First-principles data

At the DFT-HSE06 level, Be4Sn4P4BiSb3 (space group P1) shows a conventional cell volume (16 atoms) of 378.6 Å³ and a volume per atom of 23.66 Å³. According to DFT (LDA), C14F8S2 (space group P21/c) (remark: doubtful: it relaxed to a cell whose proportions differ from the given one's by over 8%) has a conventional cell volume (Z = 2) of 571.2 Å³ and a volume per atom of 11.90 Å³.